When tetragonal Ir₂ZnGe (P4/mmm) is calculated with r2SCAN-L, the cell volume is 56.72 Å³, the number of formula units Z is 1 and the volume per atom is 14.18 Å³.
When Cs2AgAlF6 (Fm-3m) is calculated with r2SCAN+rVV10, the unit cell volume is 643.2 Å³ and the number of formula units Z is 4.
When monoclinic Li₂CoAlO₄ (C2/m) is calculated with PET-OMat-S+D3(BJ) (machine-learned potential), the volume of the unit cell (Z = 2) is 126.5 Å³.
When trigonal PbV₂O₆ (P-31m) is calculated with MACE-MPA-0 (machine-learned potential), the conventional cell volume is 120.0 Å³ and the number of formula units Z is 1.
We ran LDA on AlB2 (P6/mmm) and found that its cell volume is 24.87 Å³, its number of formula units Z is 1 and its volume per atom is 8.290 Å³.
When tetragonal CaInAlSe₄ (I-4) is calculated with HSE06, the cell volume V is 418.3 Å³ and the number of atoms in the cell is 14.
We ran r2SCAN+rVV10 on trigonal PdRhTe₂ (P-3m1) and found that its unit cell volume is 82.72 Å³ and its number of atoms in the cell is 4.
When fluorite CdF₂ is calculated with r2SCAN+D4, the volume of the unit cell (12 atoms) is 155.3 Å³.
When tetragonal La₂BiSbO₈ (I-4) is calculated with r2SCAN, the volume of the conventional unit cell (Z = 2) is 352.2 Å³ and the volume per atom is 14.67 Å³.
We ran r2SCAN+U on hexagonal La₃NiAlO₇ (P6₃) and found that its volume of the unit cell (24 atoms) is 331.4 Å³.
When monoclinic Sc₃GaN₄ (C2/m) is calculated with PBEsol, the unit-cell volume is 172.1 Å³ and the number of formula units Z is 2.
We ran TM on hexagonal NbCu (P6₃/mmc) and found that its volume of the conventional unit cell (Z = 2) is 64.50 Å³.
We ran PBEsol on tetragonal Rb₂CuAuBr₆ (I4/mmm) and found that its unit cell volume (Z = 2) is 600.9 Å³ and its volume per atom is 30.04 Å³.
We ran PET-MAD-S 1.6 (machine-learned potential) on monoclinic Fr₄Mg₂Se₃S (Cm) and found that its volume of the conventional unit cell is 754.9 Å³ and its number of formula units Z is 2.
When TaZr2NbO8 (P-4m2) is calculated with PET-OMat-S (machine-learned potential), the volume of the unit cell is 134.2 Å³ and the number of formula units Z is 1.
When rhombohedral Zr₃Si₃N₈ (R-3m) is calculated with PBE, the volume of the conventional unit cell (hexagonal axes) is 471.4 Å³ and the number of formula units Z is 3.
When cubic BaPbHfNbO₆ (F-43m) is calculated with PBEsol, the volume of the unit cell is 547.6 Å³ and the number of atoms in the cell is 40.
We ran r2SCAN+rVV10 on triclinic NbI₂Cl₃ (P-1) and found that its volume of the conventional unit cell is 376.9 Å³ and its number of atoms in the cell is 12.
When MgBiSb (P4/nmm) is calculated with r2SCAN+rVV10, the volume of the unit cell (Z = 2) is 175.4 Å³.
We ran SevenNet-l3i5 (machine-learned potential) on orthorhombic MnFe₆Co (Amm2) and found that its conventional cell volume is 182.3 Å³ and its number of atoms in the cell is 16.
We ran r2SCAN+U+rVV10 on Ni3(Se2O7)(SeO4)2 (C2/c) and found that its unit-cell volume (88 atoms) is 1121 Å³.
When orthorhombic MgMn₃CoNi₃ (Pmmm) is calculated with r2SCAN, the cell volume V is 99.12 Å³, the number of atoms in the cell is 8 and the volume per atom is 12.39 Å³.
We ran r2SCAN on TmCuAl (P-62m) and found that its unit cell volume (9 atoms) is 163.7 Å³.
We ran BEEF-vdW on Ba3Zn2Pb2Ge2 (Cm) and found that its cell volume V is 588.4 Å³, its number of formula units Z is 2 and its volume per atom is 32.69 Å³.